First-principles data

## cubic PaUTc2 (Fm-3m)
DFT-r2SCAN results
D_calc: 13.91 g cm⁻³
formation energy ΔEcp relative to the most competing phases: 157 meV atom⁻¹
atomization energy per atom: 6.15 eV atom⁻¹
DOS at the Fermi level: 1.17 per eV per atom

## powellite (CaMoO4)
DFT-r2SCAN results
D_calc: 4.27 g cm⁻³
formation energy ΔEcp relative to the most competing phases: -186 meV atom⁻¹
atomization energy per atom: 5.93 eV atom⁻¹
experiment: density 4.35 g/cm³ (tetragonal, 298 K)

## rhombohedral B2As4O9 (R3)
r2SCAN+rVV10 results
D_calc: 3.40 g cm⁻³
formation energy ΔEcp relative to the most competing phases: 81 meV atom⁻¹
atomization energy per atom: 5.01 eV atom⁻¹

## tetragonal CmAsTe (I4/mmm)
r2SCAN+rVV10 results
D_calc: 9.68 g cm⁻³
formation energy ΔEcp relative to the most competing phases: 65 meV atom⁻¹
atomization energy per atom: 4.47 eV atom⁻¹
DOS at the Fermi level: 0.35 per eV per atom

## triclinic PCl3 (P-1)
r2SCAN+D4 results
D_calc: 2.02 g cm⁻³
formation energy ΔEcp relative to the most competing phases: -96 meV atom⁻¹

## monoclinic Ag3AuBr6 (P2/m)
HSEsol results
D_calc: 6.06 g cm⁻³
formation energy ΔEcp relative to the most competing phases: 60 meV atom⁻¹

## tetragonal NaMgAs (P4/nmm)
DFT-PBE results
D_calc: 2.89 g cm⁻³
atomization energy per atom: 2.49 eV atom⁻¹

## cubic Pu3Pb (Pm-3m)
DFT-r2SCAN results
D_calc: 13.97 g cm⁻³
formation energy ΔEcp relative to the most competing phases: -169 meV atom⁻¹
atomization energy per atom: 3.60 eV atom⁻¹
DOS at the Fermi level: 2.31 per eV per atom

## tetragonal Ba2UTiO6 (I4/mmm)
r2SCAN+U results
D_calc: 7.26 g cm⁻³
formation energy ΔEcp relative to the most competing phases: 1 meV atom⁻¹

## SrCoO2 (I-42d)
r2SCAN+U results
D_calc: 5.26 g cm⁻³

## orthorhombic CaCu2 (Imma)
DFT-PBE results
D_calc: 4.92 g cm⁻³
formation energy ΔEcp relative to the most competing phases: 12 meV atom⁻¹
atomization energy per atom: 3.12 eV atom⁻¹
DOS at the Fermi level: 0.38 per eV per atom

## hexagonal Zr2TaHfN4 (P-6m2)
DFT-PBEsol results
D_calc: 10.98 g cm⁻³
mean nearest-neighbor separation: 2.228 Å
cell length a: 3.092 Å
lattice parameter c: 10.92 Å
⟨dNN⟩ (Hf site, 6-fold coordination): 2.238 Å

## tetragonal MgBe(BH4)4 (P-4)
DFT-r2SCAN results
D_calc: 0.97 g cm⁻³
atomization energy per atom: 3.22 eV atom⁻¹

## rhombohedral GeAs (R3m)
r2SCAN+D4 results
D_calc: 5.33 g cm⁻³
formation energy ΔEcp relative to the most competing phases: 101 meV atom⁻¹
DOS at the Fermi level: 0.15 per eV per atom
experiment: GeAs (tetragonal high-pressure phase (distorted NaCl), quenched, I4mm): density 6.1 g/cm³ (X-ray density)

## monoclinic Nb2O3Br3 (C2)
r2SCAN+rVV10 results
D_calc: 4.63 g cm⁻³
formation energy ΔEcp relative to the most competing phases: 73 meV atom⁻¹
atomization energy per atom: 5.32 eV atom⁻¹

## cubic Zr3TaC4 (Pm-3m)
DFT-PBEsol results
D_calc: 8.541 g cm⁻³
mean nearest-neighbor separation: 2.303 Å
cell length a: 4.606 Å
average nearest-neighbor distance around Zr (CN = 6): 2.303 Å
average nearest-neighbor distance around Ta (CN = 6): 2.303 Å